DFT results

## cubic V-Mo compound VMo3 (space group Fm-3m), point defect Cr(V), 1/8 substitution
r²SCAN results
lattice parameter a: 6.206 Å
mean distance between the dopant and its 8 nearest neighbours: 2.674 Å
per-atom volume change ΔV/V_0: -0.327 %